crystal  space group  measured  method  ΔH_f [eV per atom]
trigonal TiVSeTe3  P3m1, no. 156  -  rVV10  -0.46
rhombohedral CdGa4P4Se  R3m, no. 160  -  MACE-MPA-0 (machine-learned potential)  -0.42
cubic Co12Pt17  I-43m, no. 217  -  r²SCAN  -0.08
trigonal U3O8  P-31m, no. 162  U3O8 (Amm2): formation enthalpy -3536 kJ/mol (298 K, combustion calorimetry)  MACE-MPA-0 (machine-learned potential)  -3.11